Calculated properties

When potassium mercury tin selenide (K2HgSnSe4) (#121) (biaxially strained by +1.5% in the (001) plane) is calculated with r²SCAN+rVV10, the strain-induced change in total energy is 1.952 meV atom⁻¹ and the average in-plane stress (tensile positive) is 0.766 GPa.
We ran DFT (PBEsol) on Ga3AlSb4 (Amm2) (-1.2% uniaxial strain along [001]) and found that its strain-induced change in total energy is 0.729 meV atom⁻¹ and its uniaxial stress σ (positive in tension) is -0.670 GPa.
We ran PET-MAD-S 1.6 (machine-learned potential) on ordered Si0.5Ge0.5 (#156) (+4.5% (0001) biaxial strain, out-of-plane dimension fixed) and found that its strain-induced change in total energy is 48.34 meV atom⁻¹ and its average in-plane stress (tensile positive) is 7.298 GPa.
When K2Ti4O9 (C2/m) (-1.2% uniaxial strain along [010]) is calculated with DFT (PBEsol), the strain-induced change in total energy is 1.063 meV atom⁻¹ and the uniaxial stress σ (positive in tension) is -2.141 GPa.